Q: What does r2SCAN+rVV10 shifted to the HSE06 gap give for CsSrAsSe4 (P21/m)?
A: The computed absorption threshold measured from the band-gap energy is 0.21 eV, the E_onset (direct absorption, α = 10/μm) is 2.90 eV, the absorption coefficient at 589 nm from direct transitions is 0.19 per μm and the ideal solar cell efficiency for a 0.5 μm thick absorber with direct absorption only is 16.8 %.

Task: estimate the r2SCAN shifted to the HSE06 gap result for Sr2Cu2S3 (C2/m).
Answer: computed absorption threshold measured from the band-gap energy 0.16 eV, E_onset (direct absorption, α = 10/μm) 3.07 eV, absorption coefficient at 589 nm from direct transitions 0.00 per μm and ideal solar cell efficiency for a 0.5 μm thick absorber with direct absorption only 11.6 %

Task: estimate the r2SCAN shifted to the HSE06 gap result for Cu3Ag3P2S8 (P1).
Answer: computed absorption threshold measured from the band-gap energy 0.29 eV, E_onset (direct absorption, α = 10/μm) 3.23 eV, absorption coefficient at 589 nm from direct transitions 0.00 per μm and ideal solar cell efficiency for a 0.5 μm thick absorber with direct absorption only 9.3 %

Q: What does r2SCAN+rVV10 shifted to the HSE06 gap give for Y2Te3 (P-1)?
A: The computed absorption threshold measured from the band-gap energy is 0.74 eV, the E_onset (direct absorption, α = 10/μm) is 2.36 eV, the absorption coefficient at 589 nm from direct transitions is 0.72 per μm and the ideal solar cell efficiency for a 0.5 μm thick absorber with direct absorption only is 11.8 %.

Q: What does r2SCAN shifted to the HSE06 gap give for CdCu2SiSeS3 (Cm)?
A: The computed absorption threshold measured from the band-gap energy is 0.08 eV, the E_onset (direct absorption, α = 10/μm) is 3.37 eV, the absorption coefficient at 589 nm from direct transitions is 0.34 per μm and the ideal solar cell efficiency for a 0.5 μm thick absorber with direct absorption only is 18.2 %.

Task: estimate the r2SCAN+U shifted to the HSE06 gap result for GaNiTlO4 (Imma).
Answer: computed absorption threshold measured from the band-gap energy 0.94 eV, E_onset (direct absorption, α = 10/μm) 3.50 eV, absorption coefficient at 589 nm from direct transitions 0.027 per μm and ideal solar cell efficiency for a 0.5 μm thick absorber with direct absorption only 7.5 %

Task: estimate the r2SCAN+rVV10 shifted to the HSE06 gap result for TbKTeSe (R3m) (remark: 4f levels left out).
Answer: computed absorption threshold measured from the band-gap energy 0.93 eV, E_onset (direct absorption, α = 10/μm) 3.03 eV, absorption coefficient at 589 nm from direct transitions 0.00 per μm and ideal solar cell efficiency for a 0.5 μm thick absorber with direct absorption only 3.3 %

Q: What does r2SCAN+rVV10 shifted to the HSE06 gap give for LaInTe2 (R-3m)?
A: The computed absorption threshold measured from the band-gap energy is 1.14 eV, the E_onset (direct absorption, α = 10/μm) is 2.32 eV, the absorption coefficient at 589 nm from direct transitions is 5.1 per μm and the ideal solar cell efficiency for a 0.5 μm thick absorber with direct absorption only is 5.8 %.